DFT results

compound	symmetry	case	functional	remark	result
AlGaZnF6	P312	-	r2SCAN meta-GGA	-	largest electro-optic tensor element r_ij 1.20 pm/V; maximum electro-optic figure of merit n³r 4.38 pm/V; max. EO figure of merit n³r/ε_r (ε_r parallel to the field) 0.42 pm/V
Mo2WVSe8	Imm2	-	TM	-	DOS within ~0.4 eV of E_F 0.301 states/eV per atom
C12H8Ag2N4	C2/c	-	r2SCAN+rVV10	-	∂E_g/∂p -140 meV/GPa; calculated hydrostatic deformation potential of the gap (dE_g/dlnV) 3.30 eV; calculated slope of the minimum direct gap vs. ln(V/V_0) 1.99 eV; bulk modulus −V(∂P/∂V) 23.6 GPa
In6AlGaSb8	Amm2	-	DFT (PBEsol)	-	calculated band gap 0.00 eV
alpha-Y2Si2O7	P-1	-	r2SCAN meta-GGA	-	B/G 2.46; longitudinal sound velocity v_L 6.96 km/s; v_t 3.57 km/s; mean acoustic wave velocity 4.00 km/s; θ_D 521 K; κ_L,min 1.5 W m-1 K-1
actinium dihydride	Fm-3m	-	r2SCAN meta-GGA	-	ε″ (interband, 3 eV) 2.6; ε″ (interband, 5 eV) 2.8
Sr3Ni4Zn2	C2/m	-	r2SCAN meta-GGA	-	formation energy per atom -0.12 eV/atom
RuLaSr2O6	P21/c	calculated at 300 K	r2SCAN meta-GGA	-	ω at 50% κ_ph accumulation (100 nm grains) 62 cm⁻¹; ω at 90% κ_ph accumulation (100 nm grains) 180 cm⁻¹
Fe8MoHf3	R3m	-	r2SCAN meta-GGA	-	magnetic moment on the molybdenum atom 0.45 μ_B
interfacial La occupying the Ti site in the C54-TiSi2(010)/Si(001) contact	-	areal density 1.35 × 10¹⁴ cm⁻²	HSE06 hybrid DFT	a lone dopant may differ; an idealized interface; the same calculation in r2SCAN failed its lab check	ΔΦ_Bn (doped − undoped) -0.03 eV
Cu2IrY2	C2/m	-	r2SCAN meta-GGA	-	4d-projected local density of states at the Fermi level per eV per yttrium atom 0.64; 5d-projected local density of states at the Fermi level per eV per iridium atom 0.33; 3d-projected local density of states at the Fermi level per eV per copper atom 0.084
interface of β-Ga1.25Al0.75O3 with β-AlGaO3, (010) orientation, at the in-plane lattice constant of β-Ga1.25Al0.75O3	-	-	a dielectric-dependent hybrid + SOC	-	barrier height for electrons going from β-Ga1.25Al0.75O3 to β-AlGaO3 0.334 eV; calculated band gap E_g of β-Ga1.25Al0.75O3 5.973 eV; calculated band gap E_g of β-AlGaO3 6.336 eV
Pb6Se3TeS2	C2/m	-	WC	doubtful: it includes the strain energy of another functional's geometry	formation energy per atom -0.49 eV/atom
PbHg2Cl6	P-1	-	r2SCAN+rVV10 shifted to the HSE06 gap	-	long-wavelength limit of the optical refractive index n_∞ 1.99; ε_∞ 3.96; index of refraction at 589 nm 2.05; long-wavelength refractive-index anisotropy 0.200; 589 nm birefringence 0.216; reciprocal dispersive power 22
Sn2CoBr6	C2/c	-	r2SCAN+U+rVV10	-	3d orbital population per Co atom (occupied states) 7.3; Co 3d-band center vs. VBM (occupied states) -4.10 eV; 5s orbital population per Sn atom (occupied states) 1.9; Sn 5s-band center vs. VBM (occupied states) -5.16 eV; 5p orbital population per Sn atom (occupied states) 1.5; 4p orbital population per Br atom (occupied states) 5.4
RbCr3S5	C2/m	at 600 K	r2SCAN meta-GGA	-	lattice thermal conductivity κ_L in the a direction 1.4 W m-1 K-1; lattice thermal conductivity along [010] 5.1 W m-1 K-1; phonon thermal conductivity parallel to c 2.3 W m-1 K-1
Y3O3Se	R-3	-	r2SCAN meta-GGA	-	energy offset between the first and second valence bands 2.73 eV
NiRh4Al5	P4/mmm	-	r2SCAN meta-GGA	-	ε″ (interband, 0.5 eV) 28; ε″ (interband, 0.75 eV) 42; ε″ (interband, 1 eV) 27; ε″ (interband, 1.25 eV) 21; ε″ (interband, 1.5 eV) 18; ε″ (interband, 2 eV) 13
ordered Cd0.75Zn0.25S	P-43m	P = 6 GPa	SG4	-	calculated direct gap E_g,dir 1.459 eV
thallous iodate	R3m	-	r2SCAN meta-GGA	-	wavenumber of the most intense Raman band 747 cm⁻¹; percentage contribution of the strongest mode to the total integrated Raman intensity 49; scattering efficiency of the most intense Raman band 1300 ×10⁻⁹ per cm per sr; total Raman scattering efficiency 2700 ×10⁻⁹ per cm per sr; average ion-clamped dielectric constant 4.28
potassium lead chloride	P21/c	-	PBE+D3	it relaxed far from the starting structure; the highest of several in any direction	longitudinal optical phonon frequency at the Γ point 224 cm⁻¹
C8H7CoN3O2S2(011)	P-1	terminated by S over C	r2SCAN+rVV10	-	γ_surf 0.15 J m-2
SnSc3Ag3Se8	R-3m	-	r2SCAN meta-GGA	-	4d orbital population per Ag atom (occupied states) 9.9; band center ε_4d − E_F of occupied Ag states -3.20 eV; 3d orbital population per Sc atom (occupied states) 1.6; 5s orbital population per Sn atom (occupied states) 1.3; band center ε_5s − E_F of occupied Sn states -7.87 eV; 5p orbital population per Sn atom (occupied states) 2.0
Sc5Te4	I4/m	-	r2SCAN+rVV10	elastically unstable	elastic constant C16 -0.6 GPa